PbTc(PO4)2 (C2/m) / r²SCAN / energy separation to the next valence band of the same spin: 0.18 eV